First-principles data

[DFT-r2SCAN] Rb2VBr5 in I4mm, No. 107: lattice constant a = 7.859 Å, unit-cell parameter c = 9.477 Å, D_calc = 3.525 g/cm³, mean nearest-neighbor separation = 2.756 Å, minimum first-shell distance around V = 2.346 Å, maximum distance from V to its first-shell neighbors = 2.518 Å
[optB86b-vdW] NaLiTe in Pnma, No. 62: magnetic moment per atom = 0.00 μB/atom